At the r2SCAN+rVV10 level, trigonal In2LiCsI8 (P-3) shows a unit cell volume (12 atoms) of 494.8 Å³.
According to PBEsol, trigonal CdTi2N (P-3m1) has a unit cell volume of 111.8 Å³ and a number of atoms in the cell of 8.
At the r2SCAN+rVV10 level, hexagonal In3Ta3O12B2 (P-62m) shows a unit cell volume (20 atoms) of 265.4 Å³.
At the PBEsol level, cubic Rh2CoS4 (Fd-3m) shows a unit cell volume of 861.2 Å³, a number of atoms in the cell of 56 and a volume per atom of 15.38 Å³.
According to r2SCAN+rVV10, monoclinic PuBi2K3Te6 (C2/m) has a unit cell volume (24 atoms) of 876.0 Å³ and a volume per atom of 36.50 Å³.
According to PBEsol, tetragonal Cu2Pd6Ti12Hf5 (I4/mmm) has a unit cell volume of 821.0 Å³ and a number of formula units Z of 2.
At the MACE-MPA-0 (machine-learned potential) level, half-Heusler CoMnTe shows a unit cell volume (Z = 4) of 204.3 Å³.
At the r²SCAN level, orthorhombic FeGeN2 (Pna21) shows a unit cell volume of 182.7 Å³ and a number of atoms in the cell of 16.
According to MACE-MPA-0 (machine-learned potential), tetragonal WMgO4 (I41/amd) has a unit cell volume of 321.0 Å³ and a number of formula units Z of 4.
According to rVV10, triclinic HfTe3 (P-1) has a unit cell volume of 242.1 Å³, a number of formula units Z of 2 and a volume per atom of 30.26 Å³.
According to LDA, tetragonal Mg4SeTe3 (P-4m2) has a unit cell volume of 249.1 Å³, a number of atoms in the cell of 8 and a volume per atom of 31.14 Å³.
At the PBE level, CsCl-type AgLi (Pm-3m) shows a unit cell volume (2 atoms) of 32.09 Å³ and a volume per atom of 16.05 Å³.